NbVRu$_{3}$Ge$_{2}$ (No. 160), 1/1 superlattice
functional: vdW-DF2
remark: doubtful: it includes the strain energy of another functional's geometry
formation energy: -0.1 eV per atom

AuVCl$_{6}$ (No. 148)
functional: r²SCAN+U+rVV10
formation energy: -0.9 eV per atom

CuGeSiP$_{3}$ (No. 9)
functional: r2SCAN
formation energy: -0.2 eV per atom

LiScO2 (I41/amd)
functional: r²SCANh
formation energy: -3.3 eV per atom

V8Rh (I4/mmm)
functional: r2SCAN
formation energy: -0.2 eV per atom

Mg$_{2}$BiAsP$_{2}$ (No. 1)
functional: SCAN+rVV10
formation energy: -0.3 eV per atom

SrMgO2 (I41/amd)
functional: r2SCAN
formation energy: -2.8 eV per atom

stannite-type Cu$_{2}$HgSnSe$_{4}$
functional: r2SCAN
formation energy: -0.3 eV per atom

CuPtO$_{3}$ (No. 148)
functional: r2SCAN
formation energy: -0.6 eV per atom

CaMg5P4 (P-3m1)
functional: r2SCAN
formation energy: -1.0 eV per atom

Y$_{5}$Rh$_{2}$Te (No. 140)
functional: r2SCAN
formation energy: -0.9 eV per atom

ZnGa$_{2}$GeO$_{6}$ (No. 123)
functional: PBEsol
formation energy: -0.8 eV per atom

Zr$_{2}$ON$_{2}$ (No. 73)
functional: r2SCAN
formation energy: -2.4 eV per atom

LaPd6Zn (P4/mmm)
functional: r2SCAN
formation energy: -0.5 eV per atom

W$_{9}$Si$_{5}$ (No. 140)
functional: r2SCAN
formation energy: -0.1 eV per atom

ZrTiMoCu (No. 216)
functional: MS-PBEl
formation energy: -0.1 eV per atom

LiGd2RuO6 (P21/c)
functional: r2SCAN
formation energy: -2.7 eV per atom

Tl$_{5}$Ag$_{3}$(P$_{2}$S$_{6}$)$_{2}$ (No. 15)
functional: r²SCAN+rVV10
formation energy: -0.4 eV per atom

TaNbSi$_{3}$C$_{5}$ (No. 156)
functional: PBEsol
formation energy: 0.1 eV per atom

magnesium germanium phosphide (No. 115)
functional: r2SCAN
formation energy: -0.3 eV per atom

tantalum disilicide (No. 139)
functional: MACE-MPA-0 (machine-learned potential)
formation energy: -0.4 eV per atom
expt.: TaSi2 (P6222): formation enthalpy = -116.8 kJ/mol

Ca2Sc2Sb2P (I4/mmm)
functional: MACE-MPA-0 (machine-learned potential)
formation energy: -1.1 eV per atom

BaSrAg4S4 (C2/m)
functional: HSE06
formation energy: -1.0 eV per atom

NpPt$_{4}$Ag (No. 216)
functional: r²SCAN+rVV10
formation energy: -0.7 eV per atom